1. monoclinic BaSnO3 in C2/m, #12: rigid-ion Morse (force field) (remark: doubtful: it relaxed to a cell whose proportions differ from the given one's by over 8%) cell volume (20 atoms) 331.6 Å³
2. HfTiO4 in Pmmm: SevenNet-0 (machine-learned potential) cell volume (12 atoms) 140.8 Å³
3. tetragonal BaIn6Sn in P4/mmm, #123: r2SCAN meta-GGA cell volume (Z = 1) 242.2 Å³, volume per atom 30.28 Å³
4. orthorhombic TaMo2Pt in Ama2, #40: r2SCAN meta-GGA cell volume 257.3 Å³, number of formula units Z 4
5. monoclinic NaAuCo2O4 in C2/m, #12: PET-OMAD-S (machine-learned potential) cell volume (32 atoms) 346.6 Å³
6. monoclinic SnSi3O8 in C2, #5: rigid-ion Morse (force field) cell volume 354.5 Å³, number of formula units Z 2
7. tetragonal PdCuCo4 in P4/mmm, #123: MACE-MPA-0 (machine-learned potential) cell volume (6 atoms) 89.99 Å³
8. NaCu4S4 in P-3m1: AM05 cell volume (9 atoms) 147.1 Å³
9. tetragonal RbMg4P3 in P4/mmm, #123: r2SCAN meta-GGA cell volume 194.4 Å³, number of atoms in the cell 8
10. tetragonal WGeSi in I4mm, #107: PET-OMat-S (machine-learned potential) cell volume 87.20 Å³, number of atoms in the cell 6, volume per atom 14.53 Å³
11. hexagonal Gd2FeCoI in P63/mmc, #194: r2SCAN meta-GGA cell volume 247.3 Å³, number of formula units Z 2
12. trigonal SiBCP in P3m1, #156: r2SCAN meta-GGA cell volume (4 atoms) 44.92 Å³
13. cubic Ta4Fe4BiSb3 in P-43m, #215: DFT (PBEsol) cell volume 207.2 Å³, number of formula units Z 1
14. monoclinic MnCuZnP2 in Pm, #6: r2SCAN+rVV10 cell volume 275.8 Å³, number of atoms in the cell 20
15. Y3Ag2Ga in C2/m: PET-OMAD-S (machine-learned potential) cell volume (12 atoms) 272.5 Å³
16. In4AlP4As in Imm2: GFN1-xTB (tight binding) cell volume 510.7 Å³, number of atoms in the cell 20, volume per atom 25.53 Å³
17. A15 Ti3Ir in Pm-3n, #223: AM05 cell volume 121.3 Å³, number of atoms in the cell 8
18. tetragonal Al5P4As in I-4, #82: PET-OMAD-S+D3(BJ) (machine-learned potential) cell volume 407.6 Å³, number of atoms in the cell 20
19. SrBiAs in Cmcm: r2SCAN meta-GGA cell volume (Z = 4) 369.2 Å³
20. Cd3Sc3As3SeS2 in Cm: r2SCAN meta-GGA cell volume (24 atoms) 657.8 Å³
21. orthorhombic GeSi4C5 in Imm2, #44: GFN1-xTB (tight binding) cell volume 229.2 Å³, number of formula units Z 2
22. chalcopyrite CdGeAs2 in I-42d: mBEEF cell volume (Z = 4) 407.9 Å³
23. IrSb in Fm-3m: r2SCAN+SOC cell volume (8 atoms) 158.9 Å³, volume per atom 19.87 Å³
24. orthorhombic CdIn3GeN5 in C2221, #20: r2SCAN meta-GGA cell volume 582.0 Å³, number of atoms in the cell 40
25. monoclinic Ni9Au2O13 in P2/m, #10: r2SCAN meta-GGA cell volume (48 atoms) 527.0 Å³, volume per atom 10.98 Å³
26. orthorhombic Y2ScN3 in Immm, #71: DFT (PBEsol) cell volume 159.5 Å³, number of formula units Z 2
27. monoclinic NiAu7In in Cm, #8: r2SCAN meta-GGA cell volume 308.3 Å³, number of formula units Z 2
28. tetragonal SnCuPF in P4/mmm, #123: DFT (PBEsol) cell volume (Z = 1) 67.65 Å³
29. trigonal Hf2W3VC6 in P3m1, #156: r2SCAN+SOC cell volume 128.9 Å³, number of atoms in the cell 12
30. PdZnF4 in I-4: PET-OMat-S (machine-learned potential) cell volume 200.6 Å³, number of formula units Z 2
31. cubic Cu2P in Fm-3m, #225: r2SCAN+rVV10 cell volume 159.8 Å³, number of formula units Z 4, volume per atom 13.32 Å³
32. orthorhombic Y3Zn in Cmcm, #63: r2SCAN meta-GGA cell volume 457.8 Å³, number of formula units Z 4